First-principles data

Compound; Space group; Case; Method; Constant-volume heat capacity at 298 K (r2SCAN, harmonic approximation) [J/(mol K)]
RhSn; P-62m, hexagonal; -; r²SCAN, harmonic, at constant volume; 47.6
Sc2MoO6; P321, trigonal; element: O; r²SCAN, harmonic, at constant volume; 168.3
Cs8In2O7; P21/c, monoclinic; -; r²SCAN, harmonic, at constant volume; 391
Zr5Ge4; P41212; -; r²SCAN, harmonic, at constant volume; 210.6
α-dysprosium disilicate (Dy2Si2O7); -; -; r²SCAN, harmonic, at constant volume; 187
wurtz-stannite Ag2CdGeS4; -; -; r²SCAN+rVV10, harmonic, at constant volume; 182.4
ZrTaSi; I4/mmm; -; r²SCAN, harmonic, at constant volume; 67.8
Bi4(P2Se6)3; P-1, triclinic; -; r²SCAN+rVV10, harmonic, at constant volume; 641
Pt8Ga7Sn8Sb; F-43m, cubic; -; r²SCAN, harmonic, at constant volume; 578
K2Hf3O6(O2); P21/m; -; r²SCAN, harmonic, at constant volume; 259
YGeTe3; R-3, rhombohedral; -; r²SCAN+rVV10, harmonic, at constant volume; 120.0
antiperovskite Ca3SbN; -; -; r²SCAN, harmonic, at constant volume; 113.0